Simulation summary

LiYRhP (F-43m)
functional: PBEsol
unit cell volume (16 atoms): 241.8 Å³
volume per atom: 15.11 Å³

Ce2InO2 (No. 139)
functional: r2SCAN
unit cell volume: 219.0 Å³
number of atoms in the cell: 10
volume per atom: 21.90 Å³

Ga4AlP5 (No. 82)
functional: PBEsol
unit cell volume (20 atoms): 403.8 Å³
volume per atom: 20.19 Å³

NbTeI (No. 8)
functional: r²SCAN+rVV10
unit cell volume (18 atoms): 532.8 Å³

In4GaAlN6 (P3m1)
functional: optB88-vdW
unit cell volume: 175.9 Å³
number of atoms in the cell: 12

Rb8Au3O2 (No. 2)
functional: r2SCAN
unit cell volume: 437.4 Å³
number of formula units Z: 1

Mg3RhAg2 (No. 123)
functional: PET-MAD-S 1.6 (machine-learned potential)
unit cell volume (Z = 1): 100.3 Å³

MgVCo4Ga2 (No. 123)
functional: r2SCAN
unit cell volume: 94.82 Å³
number of atoms in the cell: 8
volume per atom: 11.85 Å³